DFT results

With r²SCAN with HSE06 band edges, we obtain for a Li_Ca center in CaGa2S4 (calcium thiogallate) (Fddd, no. 70) (site multiplicity 8, Wyckoff letter b, coordinates 0.12, 0.12, 0.62) (remark: further charges may be stable) a transition level above valence band (0/-1) of 0.58 eV and a transition level below conduction band (0/-1) of 3.37 eV.
Calculations on interstitial O in BaAlNbO5 (C2/c) with HSE06 yield a transition level above valence band (+2/+1) of 1.04 eV, a transition level below conduction band (+2/+1) of 3.44 eV, a transition level above valence band (+1/0) of 1.21 eV, a transition level below conduction band (+1/0) of 3.27 eV, a transition level above valence band (0/-2) of 2.87 eV and a transition level below conduction band (0/-2) of 1.61 eV.
Calculations on a Mo_V center in AlVO4 (aluminum vanadate) (I-4, no. 82) with HSE06 yield a transition level above valence band (+1/0) of 3.67 eV and a transition level below conduction band (+1/0) of 1.35 eV.
Calculations on a Te_i center in BaTe4O9 (C2/c, no. 15) with r²SCAN with HSE06 band edges (remark: further charges may be stable) yield a transition level above valence band (+4/+2) of 1.06 eV, a transition level below conduction band (+4/+2) of 3.23 eV, a transition level above valence band (+2/+1) of 1.61 eV, a transition level below conduction band (+2/+1) of 2.69 eV, a transition level above valence band (+1/0) of 1.74 eV and a transition level below conduction band (+1/0) of 2.56 eV.